| Crystal | Space group | Method | Remark | Result |
|---|---|---|---|---|
| FeBi2 | I4/mcm, no. 140 | HSE06 | doubtful | volume of the conventional unit cell (Z = 4) 291.8 Å³; volume per atom 24.32 Å³ |
| TaNb6Al | Pm-3, no. 200 | r2SCAN | - | volume of the conventional unit cell 143.2 Å³; number of formula units Z 1 |
| Pd7Au5 | C2/m, no. 12 | PBEsol | - | volume of the conventional unit cell (24 atoms) 373.8 Å³ |
| Y17Zr20N40 | R3m, no. 160 | PBEsol | - | volume of the conventional unit cell (hexagonal axes, Z = 3) 3063 Å³ |
| SrSn2Se3 | P-3m1 | WC | - | volume of the conventional unit cell (Z = 1) 167.1 Å³ |
| wurtzite ZnS | P6_3mc, no. 186 | PBEsol | - | volume of the conventional unit cell (Z = 2) 76.83 Å³ |
| Pt2NiGa | P4/mmm, no. 123 | HSE12s | doubtful | volume of the conventional unit cell 56.65 Å³; number of atoms in the cell 4 |
| Ba2Ag2Se3 | C2/m, no. 12 | r2SCAN+rVV10 | - | volume of the conventional unit cell 787.1 Å³; number of formula units Z 4; volume per atom 28.11 Å³ |
| YCrNi6 | P4/mmm, no. 123 | PBEsol | - | volume of the conventional unit cell (Z = 1) 96.79 Å³; volume per atom 12.10 Å³ |
| CuTi2O2(PO4)2 | P21/c | r2SCAN+U | - | volume of the conventional unit cell 339.3 Å³; number of formula units Z 2; volume per atom 11.31 Å³ |
| V3W6Mo | P-1, no. 2 | r2SCAN | - | volume of the conventional unit cell 301.8 Å³; number of atoms in the cell 20 |
| Te7Se5 | P1 | PET-OMat-S+D3(BJ) (machine-learned potential) | - | volume of the conventional unit cell 349.6 Å³; number of atoms in the cell 12 |
| Zn6S5Te | P3m1, no. 156 | PBEsol | - | volume of the conventional unit cell 246.8 Å³; number of formula units Z 1 |
| B2 CoGa | - | PBEsol | - | volume of the conventional unit cell 23.28 Å³; number of atoms in the cell 2 |
| PbBiScO6 | P4_2nm, no. 102 | r2SCAN+rVV10 | - | volume of the conventional unit cell 237.1 Å³; number of atoms in the cell 18 |
| BiSbTe3 | C2/m | r2SCAN+D3(BJ) | - | volume of the conventional unit cell (20 atoms) 678.5 Å³ |
| LiAlO2 | P41212 | PBE | - | volume of the conventional unit cell (Z = 4) 171.8 Å³; volume per atom 10.74 Å³ |
| L12 CrCo3 | Pm-3m, no. 221 | SevenNet-l3i5 (machine-learned potential) | - | volume of the conventional unit cell (Z = 1) 42.33 Å³; volume per atom 10.58 Å³ |
| rock-salt GeS | Fm-3m | PBEsol | - | volume of the conventional unit cell (Z = 4) 151.4 Å³ |
| Y5N3Te3 | Cmcm, no. 63 | r2SCAN | - | volume of the conventional unit cell (44 atoms) 1209 Å³ |
| TaWMo | Fmm2 | PET-OMat-S (machine-learned potential) | - | volume of the conventional unit cell (Z = 4) 199.7 Å³; volume per atom 16.64 Å³ |
| HO | P41212 | r2SCAN+D3(BJ) | - | volume of the conventional unit cell 115.8 Å³; number of atoms in the cell 16 |
| mu-Ta6Fe7 | - | PBEsol | - | volume of the conventional unit cell (hexagonal axes, Z = 3) 527.1 Å³ |
| Al4Te2SeS | P3m1 | r2SCAN+D4 | - | volume of the conventional unit cell (8 atoms) 218.9 Å³ |